{"formula": "monoclinic Rb₂PuO₂Cl₄", "sg": "No. 12", "xc": "PBEsol", "unit cell volume [Å³]": 470.8, "number of formula units Z": 2, "volume per atom [Å³]": 26.16}
{"formula": "KLi3GeO4", "sg": "P-1", "xc": "r2SCAN", "cell volume V [Å³]": 409.3, "number of atoms in the cell": 36, "volume per atom [Å³]": 11.37}
{"formula": "PbMgCoF6", "sg": "P-31c", "xc": "r2SCAN+U", "unit cell volume (Z = 2) [Å³]": 257.0, "volume per atom [Å³]": 14.28}
{"formula": "tetragonal KAg₂PTe₄", "sg": "No. 121", "xc": "SevenNet-l3i5 (machine-learned potential)", "volume of the conventional unit cell [Å³]": 524.6, "number of formula units Z": 2}
{"formula": "Rb2MgHg3F12", "sg": "R-3m", "xc": "r2SCAN", "cell volume V (hexagonal axes, 54 atoms) [Å³]": 1018, "volume per atom [Å³]": 18.85}
{"formula": "In3AlSbAs3", "sg": "Amm2", "xc": "HSE12", "conventional cell volume [Å³]": 452.5, "number of formula units Z": 2, "volume per atom [Å³]": 28.28}
{"formula": "trigonal Sb₄NI", "sg": "No. 156", "xc": "rev-vdW-DF2", "volume of the conventional unit cell [Å³]": 314.9, "number of formula units Z": 2}
{"formula": "antiperovskite Ni₃ZnN", "xc": "SevenNet-0 (machine-learned potential)", "unit cell volume (Z = 1) [Å³]": 52.54}
{"formula": "trigonal CdHfCl₆", "sg": "No. 163", "xc": "r2SCAN+rVV10", "unit cell volume [Å³]": 423.7, "number of atoms in the cell": 16}
{"formula": "rutile (TiO₂)", "xc": "SevenNet-l3i5 (machine-learned potential)", "cell volume (Z = 2) [Å³]": 64.21}
{"formula": "Ru3Co3Ni2Al4", "sg": "P2/m", "xc": "PBEsol", "unit cell volume [Å³]": 142.8, "number of formula units Z": 1}
{"formula": "TaNi2", "sg": "I4/mmm", "xc": "PET-MAD-S 1.6 (machine-learned potential)", "volume of the conventional unit cell (6 atoms) [Å³]": 77.51}
{"formula": "monoclinic Ag₂CdGeTe₃Se", "sg": "No. 8", "xc": "r2SCAN+rVV10", "conventional cell volume [Å³]": 481.1, "number of atoms in the cell": 16}
{"formula": "monoclinic Co₃PtPd₂", "sg": "No. 12", "xc": "MACE-MPA-0 (machine-learned potential)", "unit cell volume [Å³]": 161.7, "number of atoms in the cell": 12, "volume per atom [Å³]": 13.48}
{"formula": "orthorhombic VMoSi₂", "sg": "No. 25", "xc": "PET-MAD-S 1.6 (machine-learned potential)", "remark": "doubtful: it relaxed to a cell whose proportions differ from the given one's by over 8%", "unit cell volume [Å³]": 54.58, "number of formula units Z": 1}
{"formula": "RhCuAl6", "sg": "P-6m2", "xc": "r2SCAN", "cell volume [Å³]": 121.4, "number of atoms in the cell": 8}